{"compound": "calcium gallium oxide (Ca₄Ga₆O₁₃)", "space_group": "No. 217", "system": "on the lattice of Ca4Al6O13", "method": "hybrid DFT (HSE06)", "average distance from each atom to its closest neighbor [angstrom]": 1.898, "average distance from the Ga site to its 4 nearest neighbors [angstrom]": 1.815}
{"compound": "FeTiO3", "space_group": "Cc", "method": "r2SCAN+U and HSE06", "clamped-ion dielectric permittivity ε(∞)": 5.59, "phonon contribution to the static permittivity": 19.4, "refractive index": 2.36, "optical birefringence": 0.194, "reflectance R (hν < Eg)": 0.164, "high-frequency polarizability α∞ [Å³ per formula unit]": 7.60, "observed": "FeTiO3 (ilmenite, R-3): refractive index 2.7 (at 589 nm, in the basal plane)"}
{"compound": "V₃O₂F₅", "space_group": "No. 71", "method": "r2SCAN+U", "E_hull [meV atom⁻¹]": 115, "mass density [g/cm3]": 2.95}
{"compound": "strontium calcium tin nitride (SrCa₆Sn₃N₂)", "space_group": "No. 65", "method": "DFT (r2SCAN)", "reflectance dip wavelength [nm]": 670, "reflectivity at the dip [%]": 35}